DFT results

r2SCAN+rVV10 predicts that PdPt2P6 in No. 14 has a density of 8.09 g/cm³, an energy above competing phases of 16 meV/atom and a cohesive energy of 4.90 eV/atom.

r²SCAN gives AgZn3(CO3)4 in C2 an energy above hull of 35 meV/atom, a cohesive energy of 4.97 eV/atom and a density of 4.45 g/cm³.

r2SCAN+rVV10 shifted to the HSE06 gap predicts that Cs3Ca2I2Br5 in I4/mmm has an onset of direct absorption at 1 per μm of 5.47 eV, a theoretical onset above band gap of 0.13 eV, an onset of direct absorption at 10 per μm of 5.79 eV, a direct absorption at 589 nm of 0.00 per μm and an efficiency of an ideal solar cell 0.5 μm thick by direct absorption of 0.0 %.

r2SCAN+rVV10 gives Pb(111) on N-ended TaN(0001) (tungsten carbide structure) a work of separation of 1.61 J/m², a work of adhesion (at most twice the metal's surface energy) of 0.93 J/m², a contact angle of 0 degrees and a spacing of 2.02 Å.